Calculated properties

monoclinic Zn3Se2S in Cc, zinc monovacancy, site 4a at 0.02 0.42 0.01 | r2SCAN with HSE06 band edges | (1−/2−) charge transition level above the VBM 1.15 eV | (1−/2−) charge transition level below the CBM 1.52 eV
CaAg4Sn12 in Im-3 | r²SCAN | Im ε_inter at ħω = 3 eV 12 | Im ε_inter at ħω = 5 eV 3.8
orthorhombic Rb2Mg5As4 in Cmcm, substitutional barium impurity at the rubidium site | r2SCAN+rVV10 with HSE06 band edges | (1+/0) charge transition level above the VBM 2.09 eV | donor ionization energy (1+/0) 0.02 eV
Li2MoO4 in R-3, (10-11) surface, ending in O over Li, Mo, O, Li (out of LiO) and 2 O, from the bulk band edges | r²SCAN | CBM depth below vacuum 3.52 eV
trigonal Hf2S2SeTe in P3m1 | rVV10 | lowest optical-branch frequency at the BZ center (negative for an imaginary mode) 21.27 1/cm
tetragonal Rh2Ir3 in I4/mmm | r²SCAN | incompressibility 340 GPa
rhombohedral Sc3InGaN5 in R3m | GGA-PBEsol (remark: doubtful) | average κL at 300 K 7.049 W/mK | lattice thermal conductivity κL along c at 300 K 4.045 W/mK | direction-averaged lattice contribution to the thermal conductivity at 300 K with every element isotopically pure 7.071 W/mK
tetragonal Y2TiRh3 in P4/mmm, on the lattice of Sc2TiRh3 | DFT-LDA | computed bandgap energy 0.00 eV